Calculations on rhombohedral Sc4AgAu3 in R-3m with r2SCAN yield a dip position in the reflection spectrum of 510 nm and a dip reflectance of 27 %. With r²SCAN+rVV10, we obtain for defect chalcopyrite HgGa2Te4 in I-4 a mean atoms-in-molecules (AIM) charge on Hg of 0.14 e, a mean atoms-in-molecules (AIM) charge on Ga of 0.68 e and a mean atoms-in-molecules (AIM) charge on Te of -0.38 e. With r²SCAN+rVV10, we obtain for monoclinic Na2BiCl6 in C2/m an average QTAIM atomic volume of Na of 9.2 Å3, an average QTAIM atomic volume of Bi of 18.1 Å3 and an average QTAIM atomic volume of Cl of 33.6 Å3. Calculations on tetragonal InAl4Sb5 in I-4m2 with PBEsol (remark: doubtful) yield a ⟨ε∞⟩ of 12.80 and a n∞ (orientational average) of 3.578. With r²SCAN+SOC, we obtain for p-type transport in cubic CsYbBr3 in Pm-3m (remark: The undoped crystal's own electrons and holes change the coefficient by 10 μV/K or more up to 10¹⁸ per cm³ at 300 K, up to 10²⁰ at 600 K and up to 10²¹ at 900 K, and the second set's often at heavier doping and lower temperature too. Those values, of which some even have their sign reversed, hang on the gap, and on giving electrons and holes the same relaxation time. r2SCAN usually makes a gap too narrow. HSE06 gives these bands a gap of 2.36 eV; The holes are so heavy that they may hop rather than move in bands, which the calculation assumes) a highest power factor normalised by the relaxation time at room temperature of 4.9 ×10¹⁰ W/(m K² s) and a highest power factor normalised by the relaxation time at 600 K of 2.7 ×10¹⁰ W/(m K² s). Calculations on monoclinic Ni2Ge3O8(110) surface in C2/m (4.9 Å film) with HSE06 yield a largest local magnetic moment (spin contribution) of 1.706 μ_B. Calculations on monoclinic CsLiF2 in C2/c with r2SCAN yield an elastic constant C11 of 70.7 GPa, an elastic constant C12 of 14.8 GPa, an elastic constant C13 of 22.0 GPa, an elastic constant C22 of 46.6 GPa, an elastic constant C23 of 21.4 GPa and an elastic constant C33 of 64.6 GPa. With r²SCAN+rVV10, we obtain for the (101) surface of TaTe2 in C2/m (ending in Te over Te, Ta, Te and Ta) an E_vac − EF of 5.11 eV. With r2SCAN, we obtain for orthorhombic Li2Ag2Cl5 in Ima2 an E_form of -1.19 eV/atom. Calculations on monoclinic Zn3Ag5Al4 in Cm with PBEsol yield a density ρ of 7.507 g/cc, a mean distance to the closest neighbouring atom of 2.726 Å, a lattice parameter along the a axis of 9.579 Å, a b lattice parameter of 9.373 Å, a lattice parameter c of 4.797 Å and a conventional-cell β of 120.0 deg. With PBEsol, we obtain for trigonal bismuth oxysulfide (Bi2O2S) in P-3m1 (+1% biaxial strain in the (0001) plane) a lowest optical phonon frequency at Γ (imaginary shown as negative) of 69.34 cm-1. Calculations on monoclinic Pb5CdS6 in C2/m with HSE06 yield a shortest interatomic distance d_min of 2.751 Å.